First-principles data

* monoclinic ordered CuBr0.5Cl1.5 (C2/m): r2SCAN+U+rVV10 average Bader volume of Cu 11.2 Å³, average Bader volume of Br 29.6 Å³, average Bader volume of Cl 26.7 Å³
* orthorhombic Ba3Pd3In8 (Immm): r²SCAN volume-normalised absorption cross-section of a small spherical particle in water over 400–700 nm 17 μm²/μm³, volume-normalised absorption cross-section of a small spherical particle in water over 700–1350 nm 4.3 μm²/μm³
* BaInGeF (P4/nmm), holes: r2SCAN with spin–orbit coupling (remark: The undoped crystal's own electrons and holes change the coefficient by 10 μV/K or more up to 10²⁰ per cm³ at 300 K, up to 10²¹ at 600 K and up to 10²¹ at 900 K, and the second set's often at heavier doping and lower temperature too. Those values, of which some even have their sign reversed, hang on the overlap, and on giving electrons and holes the same relaxation time. r2SCAN can close a real gap. HSE06 gives these bands no gap) thermoelectric power (TEP) at 300 K with doping of 1e+20 per cubic centimetre 2 uV/K, thermoelectric power (TEP) at 300 K with doping of 1e+21 per cubic centimetre 20 uV/K
* trigonal TlPmMgBr6 (P-31c): r2SCAN+rVV10 (remark: 4f levels left out) ΔE_hull 63 meV atom⁻¹, calculated density 4.58 g/cm³, formation energy per atom including spin-orbit coupling -1.681 eV per atom